Within r2SCAN+rVV10, C10H12AgN5O3 [C2/c, monoclinic] is found to have a calculated E_gap of 2.92 eV. Within r2SCAN meta-GGA, perovskite LiNiH3 is found to have an average partial charge on lithium by Bader partitioning of 0.90 e, an average partial charge on nickel by Bader partitioning of 0.23 e and an average partial charge on hydrogen by Bader partitioning of -0.38 e. a rhombohedral Y2C(0001)/hexagonal MnSb(10-11) stack was studied in r2SCAN+rVV10, where its separation work equals 2.72 J m-2, its minimum distance across the interface d_min equals 2.96 angstrom and its V_CPD equals -0.69 eV. monolayer SnO on Cu(111) was studied in r2SCAN+rVV10 with HSE06 band edges (remark: this method failed a lab check: a barrier's change between two contacts, against spectra), where its barrier height Φ_Bn equals 1.481 eV and its barrier height Φ_Bp equals 2.508 eV. Within r2SCAN+rVV10, TiNi2Al5 [Cm, monoclinic] is found to have a calculated E_gap of 0.00 eV. CoNi3 [I4/mmm, tetragonal] was studied in DFT-LDA, where its net magnetization equals 0.85 Bohr magnetons per atom. As measured, CoNi3 (Fm-3m) has a saturation moment per atom of 0.9 μB (extrapolated to 0 K and infinite field, magnetic induction). GaAlAsBi [Pmc21, orthorhombic] was studied in r2SCAN meta-GGA, where its lowest optical phonon frequency at Γ (imaginary shown as negative) equals 38.08 cm-1, its orientation-averaged phonon thermal conductivity at 300 K equals 13.12 W m-1 K-1 and its isotropic average of the lattice thermal conductivity tensor at 300 K in the absence of isotopic disorder equals 13.21 W m-1 K-1. Within r2SCAN meta-GGA, Y3Zn4Al7 [C2/m] is found to have an unscreened Drude ħω_p of 4.17 eV, a lowest unscreened intraband plasma energy over electric-field directions of 3.42 eV, a lowest bulk plasmon energy of 14.47 eV, a solar absorptance α_s (opaque) of 39 %, a daylight transmittance of a 10 nm film of 16 % and a width of the hyperbolic region of 0.00 eV. Within r2SCAN meta-GGA, RuPt2Au [R-3m, rhombohedral] is found to have a volume-specific absorption cross-section σ_abs/V of a small sphere in H₂O (400–700 nm) of 11 μm²/μm³ and a volume-specific absorption cross-section σ_abs/V of a small sphere in H₂O (700–1350 nm) of 2.2 μm²/μm³. Within r2SCAN meta-GGA, BaAu5Ga2 [Immm] is found to have a Re(ε) at 633 nm of -10 and an absorptive part ε_2 of the complex permittivity for 633 nm light of 21. Within r2SCAN meta-GGA, Cu6AgAu5 [Cmmm, orthorhombic] is found to have an unscreened Drude ħω_p of 8.05 eV, a lowest unscreened intraband plasma energy over electric-field directions of 7.98 eV, a Q_LSP (−ε′/ε″) at 633 nm of 1.5, a solar absorptance α_s (opaque) of 20 %, a daylight transmittance of a 10 nm film of 43 % and a width of the hyperbolic region of 0.00 eV. TeSe2 [P21] was studied in r2SCAN+rVV10, where its specific isochoric heat capacity c_v at T = 298 K equals 0.254 J/(g K). Within r2SCAN meta-GGA, ScV2Fe9 [R-3m, rhombohedral] is found to have an electron occupation of the 3d subshell per scandium atom of 1.9, a centre of gravity of the occupied Sc 3d states with respect to the Fermi energy of -2.12 eV, an electron occupation of the 3d subshell per vanadium atom of 3.8, a centre of gravity of the occupied V 3d states with respect to the Fermi energy of -1.96 eV, an electron occupation of the 3d subshell per iron atom of 6.8 and a centre of gravity of the occupied Fe 3d states with respect to the Fermi energy of -2.56 eV. RbAuCl4 [P21/c, monoclinic] (on the lattice of KAuCl4) was studied in GGA-PBEsol, where its mean NN distance equals 2.441 angstrom and its ⟨d⟩ from the Rb site to its 9 NNs equals 3.329 angstrom. TlAgAu2F8 [I-4, tetragonal] was studied in r2SCAN meta-GGA, where its DOS effective mass m_d* of the conduction band equals 6.8 m_0, its N_C (300 K) equals 4.4e+20 cm⁻³, its spacing of the two lowest CBs equals 0.88 eV, its hole mass equals 3.8 m_0, its m_dh* equals 14 m_0 and its N_v at 300 K equals 1.3e+21 cm⁻³. Gd2ReB6 [Pbam, orthorhombic] was studied in r2SCAN meta-GGA, where its Re local moment equals -0.16 μ_B. Within r2SCAN meta-GGA, Sr10O(PO4)6 [P3, trigonal] (remark: has imaginary modes; without LO-TO splitting) is found to have a top zone-centre optical mode of 1108 cm-1. A fluorine atom occupying an oxygen lattice site (F_{O}) in Sr6Y2Ga4O15 [C2, monoclinic] (site 4c at 0.07 0.64 0.69) was studied in r2SCAN with HSE06 band edges, where its zero-phonon line for hole capture in charge state -1 equals 3.64 eV, its relaxation energy for hole capture in charge state -1 equals 1.46 eV, its average phonon energy for hole capture in charge state -1 equals 48 meV, its classical energy barrier for hole capture by multiphonon emission at charge -1 equals 0.81 eV, its peak photon energy emitted if hole capture by the -1 charge state is radiative equals 2.18 eV and its emission bandwidth at 300 K for hole capture by a center of charge -1 equals 0.73 eV. Within r2SCAN meta-GGA, NaCu3Ti4O12 [P-1, triclinic] is found to have a mass per unit volume of 4.57 g cm⁻³, an energy relative to competing phases of 73 meV atom⁻¹ and an E_coh of 5.60 eV atom⁻¹. Within r2SCAN meta-GGA, Sr2MgIn4Al3 [P-4m2, tetragonal] is found to have an absorptive part ε_2 of the interband dielectric function averaged from 800 to 2500 nm of 22. Within r2SCAN+rVV10, Cs2RbTlCl4 [P2/m, monoclinic] is found to have a rubidium electric field gradient (V_zz) of 1.78 ×10²¹ V/m², an asymmetry parameter η of the Rb EFG tensor of 0.23, a magnitude of the Rb quadrupole coupling constant of 5.73 MHz, a frequency of the uppermost Rb NQR line of 2.89 MHz, a thallium electric field gradient (V_zz) of 2.10 ×10²¹ V/m² and an asymmetry parameter η of the Tl EFG tensor of 0.09. Ca2Mg3Au2 [C2/m] was studied in r2SCAN meta-GGA, where its calcium electric field gradient (V_zz) equals -1.78 ×10²¹ V/m², its asymmetry parameter η of the Ca EFG tensor equals 0.70, its magnitude of the Ca quadrupole coupling constant equals 1.76 MHz and its frequency of the uppermost Ca NQR line equals 0.357 MHz. Within r2SCAN+rVV10, a cubic RbCl(100)/tetragonal PtS(100) stack is found to have a separation work of 0.59 J m-2, a minimum distance across the interface d_min of 2.38 angstrom and an interfacial dipole of -1.65 eV. Within Boltzmann equation in PET-MAD, on a structure that the potential relaxed and DFT didn't, Lu6Th2V5Re3B32 [Pm] (temperature: 300) is found to have a direction-averaged lattice thermal conductivity at 300 K from the phonon BTE with a machine-learning interatomic potential of 15.17 W m-1 K-1, a lattice thermal conductivity along the most conductive direction at 300 K from the Boltzmann transport equation with a machine-learned potential of 16.31 W m-1 K-1, a MLIP-BTE phonon thermal conductivity at 300 K, minimised over all directions of 13.80 W m-1 K-1, a ratio of κ_L along the most conductive direction to that along the least conductive at 300 K (Boltzmann transport, ML interatomic potential) of 1.18, a mean lattice contribution to the thermal conductivity at 300 K with all elements monoisotopic (Boltzmann equation, machine-learnt potential) of 15.38 W m-1 K-1 and an average fractional linewidth Γ/ω at T = 300 K from the phonon BTE with an ML potential of 0.71 %. Na2Zn2(C2O4)3·2H2O [P21/c] was studied in r2SCAN+rVV10, where its electron effective mass m_e* at 19° to [10−1] equals 12 m_0, its electron mass parallel to the b-axis equals 17 m_0 and its electron effective mass m_e* at 11° to [101] equals 34 m_0. Within r2SCAN meta-GGA, BaSr2In2 [P4/mbm, tetragonal] is found to have a worst-axis ρ_0λ of 43.9 ×10⁻¹⁶ Ω m² and a current spin polarisation P of -16 %. A selenium monovacancy (V_{Se}) in YSb3Se6 [P21/m, monoclinic] was studied in the study of a defect in HSE06 (in r2SCAN+rVV10's lattice), where its HSE06-calculated depth of the deepest anion vacancy defect level, measured from the nearer of the VBM and CBM equals 0.50 eV and its donor level below the CBM (HSE06) equals 0.50 eV. Within r2SCAN meta-GGA, CsMgBi [P4/nmm, tetragonal] is found to have an average volume per atom of 38.7 A^3/atom. Within r2SCAN+U, rhombohedral CoZrF6 is found to have a magnitude of the Zr quadrupole coupling constant of 1.10 MHz, a frequency of the uppermost Zr NQR line of 0.331 MHz, a fluorine electric field gradient (V_zz) of 6.81 ×10²¹ V/m² and an asymmetry parameter η of the F EFG tensor of 0.04. Within r2SCAN+rVV10, C4H14F4N2Si [P21/c, monoclinic] is found to have an E above hull of 49 meV atom⁻¹, an E_coh of 4.18 eV atom⁻¹ and a mass per unit volume of 1.65 g cm⁻³. RbScO2 [P4/nmm, tetragonal] was studied in r2SCAN-L, where its m_h* (harmonic average over directions) equals 1.993 m_0. Y3RhGe3 [C2/m] was studied in r2SCAN meta-GGA, where its interband part of Im ε(ω) at a photon energy of 3 eV equals 13 and its interband part of Im ε(ω) at a photon energy of 5 eV equals 9.5.